Experimentally, AlAs (F-43m) has a zone-centre TO phonon of 362 cm⁻¹ (300 K). Calculations on zinc blende AlAs with SCAN yield a TO phonon frequency at Γ of 361 cm-1.
With BLYP, we obtain for sulvanite (Cu3VS4) (remark: the highest polar mode's) a TO phonon frequency at Γ of 417 cm-1.
Measurements on CsBr (Pm-3m) find a zone-centre TO phonon of 9.2 meV. With rVV10, we obtain for CsCl-type CsBr (Pm-3m) a TO phonon frequency at Γ of 77.3 cm-1.
Experimentally, ZrO2 (Fm-3m) has a zone-centre TO phonon of 354 cm⁻¹ (fluorite). With PBE+D3, we obtain for cubic ZrO2 (Fm-3m) a TO phonon frequency at Γ of 237 cm-1.